Formula & Space group & System & Theory & Remark & Result \\
\hline
RbHg$_{2}$Cl$_{5}$ & P2$_{1}$/m, monoclinic & - & r²SCAN+rVV10 & - & E above hull 20 meV atom⁻¹; cohesive energy 2.33 eV/atom; crystallographic density D$_{x}$ 4.83 g/cc; E$_{form}$ (SOC) -1.220 eV/atom \\
Au$_{5}$Sn$_{6}$ & C2/m, monoclinic & - & r2SCAN & - & unscreened intraband plasma energy 4.79 eV; minimum Drude plasma frequency over polarization directions 4.40 eV; energy of the lowest plasmon mode 10.57 eV; −Re(ε)/Im(ε) at a wavelength of 633 nm 0.97; solar absorptance of an opaque sample 22 %; daylight transmission at 10 nm thickness 18 % \\
BaSrGa$_{4}$O$_{8}$ & P$\bar{3}$1m, trigonal & - & r²SCAN shifted to the HSE06 gap & - & refractive index perpendicular to the c axis at 589 nm 1.80; index of refraction along c at a wavelength of 589 nm 1.78 \\
Zr2TiCu & P4/mmm & - & HSE06 & without LO-TO splitting & maximum zone-center phonon frequency (no LO-TO splitting) 243 cm⁻¹ \\
gallium oxide & R3m, rhombohedral & (0001) in-plane biaxial strain of -1.5%, no out-of-plane cell relaxation & r2SCAN & - & elastic strain energy 9.139 meV atom⁻¹; average in-plane stress (tensile positive) -9.333 GPa \\
CoFeGe2O6 & #15 & - & r²SCAN+U & - & maximum phonon wavenumber 866 cm⁻¹; frequency of the highest longitudinal optical (LO) mode at the Γ point 849 cm⁻¹; centroid of the phonon DOS 381 cm⁻¹; Debye temperature from the mean lattice vibrational frequency 731 K; largest gap in the vibrational density of states (VDOS) 97 cm⁻¹; zero-point energy correction 70.9 meV atom⁻¹ \\
Ca$_{3}$Zn$_{8}$Ga & R3m, rhombohedral & - & r2SCAN & - & unscreened plasma frequency 4.41 eV; square root of the mean-square Fermi velocity 6.26 ×10⁵ m/s; interconnect figure of merit ρλ 16.9 ×10⁻¹⁶ Ω m²; minimum unscreened plasma frequency 4.28 eV; highest plasma frequency ω$_{p}$ in any direction 4.48 eV; product of resistivity and electron mean free path along the most favourable axis 15.9 ×10⁻¹⁶ Ω m² \\
CaB$_{5}$O$_{7}$F$_{3}$ & Cmc2$_{1}$, orthorhombic & hole-type charge carriers & HSE06 + spin-orbit coupling & - & thermoelectric power at 600 K and a carrier density of 1e+18 cm⁻³ 764 uV/K; thermoelectric power at 600 K and a carrier density of 1e+19 cm⁻³ 566 uV/K; thermoelectric power at 600 K and a carrier density of 1e+20 cm⁻³ 368 uV/K; thermoelectric power at 600 K and a carrier density of 1e+21 cm⁻³ 179 uV/K \\
YRhS$_{3}$ & Pnma, orthorhombic & - & r²SCAN+rVV10 & - & average volume per atom 17.9 Å³/atom \\
Nb$_{2}$Pt$_{3}$S$_{8}$ & Pbam, orthorhombic & - & r2SCAN & - & electron m* (∥ c) 0.22 m_e; electron effective mass along the b axis 3.2 m_e; effective electron mass in the a direction 5.5 m_e \\
La$_{2}$Rh$_{3}$Ir$_{3}$B$_{4}$ & P2/m, monoclinic & - & r2SCAN & - & interband contribution to ε$_{2}$ at 3 eV 15; interband contribution to ε$_{2}$ at 5 eV 9.0 \\
RbKNaAs & P6$_{3}$mc, hexagonal & with the lattice vectors of RbKNaSb & PET-OMAD-S (machine-learned potential) & without LO-TO splitting & maximum zone-center phonon frequency (no LO-TO splitting) 123 cm⁻¹ \\
K$_{6}$OS$_{2}$ & P2$_{1}$/c, monoclinic & - & r²SCAN+rVV10 & - & average volume per atom 29.4 Å³/atom \\
LaInO$_{3}$/BaZrO$_{3}$ heterojunction (substrate: LaInO$_{3}$(001)) & - & - & a dielectric-dependent hybrid + spin-orbit coupling & - & valence band offset of LaInO$_{3}$ with respect to BaZrO$_{3}$ 0.489 eV; theoretical bandgap of LaInO$_{3}$ 4.780 eV; theoretical bandgap of BaZrO$_{3}$ 5.265 eV \\
Zr9Mo4O3 & P63/mmc & neutral Zr vacancy, site 6h at 0.45 0.91 0.25, Zr-rich & r2SCAN & - & ΔE$_{f}$ without atomic relaxation 3.40 eV; total magnetic moment change ΔM 0.0 μ_B \\
AuRuTe$_{4}$ & P2/m, monoclinic & (11$\bar{1}$) surface & r2SCAN & - & surface energy γ 0.45 J/m^2 \\